Simulation summary

[Boltzmann equation in r2SCAN, with K's mass set to 133] BeKB3N4 (P-6m2), temperature: 300, mass of: K, mass: 133.0: share of κ_lat due to interband phonon tunnelling at 300 K (r2SCAN, Boltzmann equation, mass substitution on one element) = 1 %, relative weight of four-phonon processes in the scattering of heat-conducting phonons at 300 K after changing the mass of one atomic species (r2SCAN Boltzmann transport) = 16 %, Λ50 at 300 K (phonon BTE, r2SCAN, mass of one element changed) = 23.8 nm
[Boltzmann equation in r2SCAN, with P's mass set to 181] LiCs2PS4 (C2/c), temperature: 300, mass of: P, mass: 181.0: share of κ_lat due to interband phonon tunnelling at 300 K (r2SCAN, Boltzmann equation, mass substitution on one element) = 19 %, relative weight of four-phonon processes in the scattering of heat-conducting phonons at 300 K after changing the mass of one atomic species (r2SCAN Boltzmann transport) = 18 %, Λ50 at 300 K (phonon BTE, r2SCAN, mass of one element changed) = 8.0 nm